Simulation summary

Calculations on monoclinic SbSiTe4 (No. 12) with r2SCAN+rVV10 yield an enthalpy of formation of -0.04 eV atom⁻¹.
With r2SCAN, we obtain for tetragonal Fe2ThGe2 (No. 139) an enthalpy of formation of -0.42 eV atom⁻¹.